First-principles data

Q: What does r2SCAN+U+rVV10 shifted to the HSE06 gap give for Bi2MnCl8 (C2/m, monoclinic)?
A: The zero-frequency electronic refractive index is 2.14, the electronic contribution to the dielectric constant is 4.58, the n at 589 nm is 2.22, the optical birefringence (λ → ∞) is 0.133, the birefringence at 589 nm is 0.149 and the Abbe number V_d is 19.